A (111̄)-oriented surface of HfVF₆ (hafnium vanadium fluoride) (C2/m, #12) (half a plane of F termination above F, HfVF₂, F, 2 F and F) was studied in r2SCAN+U, where its unoccupied surface-state position below the conduction band edge equals 0.63 eV and its mean tensile surface stress (τ_11 + τ_22)/2 equals 0.0 N/m.

AgInP₂O₇ (P2₁/c, #14) was studied in r2SCAN, where its static dielectric constant κ equals 8.9.

GaAlCrF₆ (gallium aluminum chromium fluoride) (C2, #5) was studied in r2SCAN+U and HSE06, where its elastic modulus c44 equals 11.0 GPa, its elastic modulus c55 equals 9.7 GPa, its elastic modulus c66 equals 13.9 GPa, its elastic modulus c15 equals 0.8 GPa, its elastic modulus c25 equals -5.9 GPa and its elastic modulus c35 equals -3.2 GPa.

K2N2Se (C2/c) was studied in r2SCAN+rVV10 shifted to the HSE06 gap, where its static refractive index n(0) equals 2.03, its electronic dielectric constant equals 4.13, its RI at 589 nm equals 2.29, its long-wavelength birefringence equals 0.042, its birefringence Δn at 589 nm equals 0.018 and its V_d equals 3.7.